First-principles data

1. Pb15Zr16OsO48 (space group P1): r²SCAN (remark: the magnetic order is undecided) net magnetic moment 2.00 μB per formula unit
2. SrEuMg4Sb4 (space group P2/m): PBEsol+U (remark: another spin order may be lower) net magnetic moment 7.0 μB per formula unit
3. KMo2TeF5 (space group P4/mmm): r2SCAN+U net magnetic moment 6.00 μB per formula unit
4. Ba4CoFeN4 (space group P21/m): r²SCAN net magnetic moment 0.00 μB per formula unit
5. KBeB3O6 (space group R3): r²SCAN net magnetic moment 0.00 μB per formula unit
6. YCo3B2 (space group P6/mmm): revPBE net magnetic moment 0.00 μB per formula unit
7. NaPb3Se4 (space group Pm-3m): r²SCAN net magnetic moment 0.00 μB per formula unit
8. EuRh2Be3 (space group P6/mmm): GGA-PBE net magnetic moment 7.03 μB per formula unit
9. La2O2(CN2) (space group P-3m1): r²SCAN net magnetic moment 0.00 μB per formula unit
10. Sc2Ru5AlSi2 (space group P4/mbm): r²SCAN net magnetic moment 0.00 μB per formula unit
11. NbSi (space group Pnma): r²SCAN net magnetic moment 0.00 μB per formula unit
12. BaFe2ZrO6 (space group P4/mmm): MS2 (remark: another spin order may be lower) net magnetic moment 2.0 μB per formula unit
13. PaPtP (space group P63/mmc): r²SCAN net magnetic moment 0.00 μB per formula unit
14. Zr2Si (space group P-62m): r²SCAN net magnetic moment 0.00 μB per formula unit
15. Mn3Al10 (space group P63/mmc): r²SCAN net magnetic moment 0.00 μB per formula unit
16. CoZnO3 (space group R-3): LDA (remark: another spin order may be lower) net magnetic moment 1.0 μB per formula unit